DFT results

formula, space group, system, theory, result
Ta₂BaO₆, P3̄1m, -, r2SCAN shifted to the HSE06 gap, absorption threshold for vertical transitions at α = 1 μm⁻¹ 6.22 eV; calculated absorption onset relative to the band gap 0.26 eV; absorption threshold for vertical transitions at α = 10 μm⁻¹ 6.34 eV; absorption coefficient at 589 nm from direct transitions 0.00 per μm; limiting efficiency of a 0.5-micrometre-thick solar cell based on the direct absorption spectrum 0.0 %
Bi₂Rh₂NbY, Pmn2₁, -, DFT-r2SCAN, EFG Vzz (Y) 1.64 ×10²¹ V/m²; electric field gradient asymmetry η at the yttrium nucleus 0.97; EFG Vzz (Nb) 0.93 ×10²¹ V/m²; electric field gradient asymmetry η at the niobium nucleus 0.76; size of the Nb NMR quadrupolar coupling CQ 7.22 MHz; highest Nb NQR frequency 1.15 MHz
Cr₃C₂, Cmcm, -, TPSS, density of states within about 0.2 eV of the Fermi energy 0.736 states/eV per atom
Ca4(CN2)N2, Pnma, -, DFT-r2SCAN, shear modulus of elasticity 32 GPa; Young's modulus 84 GPa
ZnMnO₅As, Pnma, -, r2SCAN+U, second-order elastic constant C44 58.1 GPa; second-order elastic constant C55 28.3 GPa; second-order elastic constant C66 10.6 GPa
C₁₁H₉F₂NO₃, P2₁, -, r2SCAN+rVV10, B0 14 GPa
Fe3Ni2, P4/mmm, +0.8% uniaxial strain along [100], PBEsol+DMFT, maximum long-time d-shell magnetic moment in the paramagnetic phase 2.249 μ_B; max. d-shell μ_inst 2.596 μ_B
Bi4(BO3)4(O2), P-1, -, DFT-r2SCAN, magnetisation μ0M 0.080 T